[perturbation theory (r²SCAN)] PdAu2Si2Se6 in Pbam, no. 55, temperature: 900, bands: hse06, carriers: holes, doping: 19: high-frequency dielectric constant used as input to AMSET = 7.0
[perturbation theory (r²SCAN)] marcasite-type RuTe2 in Pnnm, temperature: 600, bands: hse06, carriers: electrons, doping: 19: high-frequency dielectric constant used as input to AMSET = 17.7
[perturbation theory (r²SCAN)] LaZnPO in P4/nmm, no. 129: high-frequency dielectric constant used as input to AMSET = 8.2
[perturbation theory (r²SCAN)] Sr3BiN in Pm-3m: high-frequency dielectric constant used as input to AMSET = 9.3
[perturbation theory (r²SCAN)] MgAs4 in P41212, temperature: 900, bands: hse06, carriers: electrons, doping: 19: high-frequency dielectric constant used as input to AMSET = 11.4
[perturbation theory (r²SCAN)] Ag2HgSiTe4 in I-4, no. 82, temperature: 600, bands: hse06, carriers: electrons, doping: 19: high-frequency dielectric constant used as input to AMSET = 10.8